DFT-PBE gives YPdPb (F-43m, cubic) a unit cell volume of 306.5 Å³ and a number of formula units Z of 4.
MACE-MPA-0 (machine-learned potential) gives La$_{6}$YLuO$_{12}$ (R-3, rhombohedral) a unit cell volume (hexagonal axes, Z = 3) of 1054 Å³.
DFT-r2SCAN predicts that Sb$_{2}$O$_{5}$ (C2/c, monoclinic) has a unit cell volume of 322.8 Å³ and a number of atoms in the cell of 28.
DFT-r2SCAN gives Ca3Ce2ThN6 (C2/m) a unit cell volume of 385.9 Å³ and a number of atoms in the cell of 24.
DFT-PBE predicts that Gd$_{2}$FeIr$_{3}$ (R-3m, rhombohedral) has a unit cell volume (hexagonal axes) of 320.9 Å³ and a number of formula units Z of 3.
DFT-r2SCAN predicts that ZrSn2S6 (P-31m) has a unit cell volume (Z = 1) of 222.8 Å³.
r2SCAN+D3(BJ) predicts that SeOH$_{2}$ (Pca2$_{1}$, orthorhombic) has a unit cell volume of 195.1 Å³ and a number of atoms in the cell of 16.
DFT-r2SCAN predicts that ReOsAl (I4mm, tetragonal) has a unit cell volume of 83.88 Å³, a number of atoms in the cell of 6 and a volume per atom of 13.98 Å³.